Calculated properties

| Formula | Symmetry | Functional | Birefringence (extraordinary less ordinary index) |
|---|---|---|---|
| Na4BaSr3As4 | P-43m, cubic | DFT-PBEsol | 0.000 |